Computed values

formula; symmetry; theory; bulk modulus [GPa]
BaMgO2; Cmcm, #63; r2SCAN; 94
MgGe2B12; Pnma, #62; r2SCAN+rVV10; 167
NbPt; Amm2; MACE-MPA-0 (machine-learned potential); 209
ErPdSb; F-43m; r2SCAN0; 105
InGa2AlSb4; P-42m, #111; r2SCAN; 52
CrMn5Co2; I4/mmm, #139; r2SCAN; 109
Sc2Ni2Ge; C2/c, #15; r2SCAN; 123
ThSe2; P-3m1, #164; r2SCAN+rVV10; 26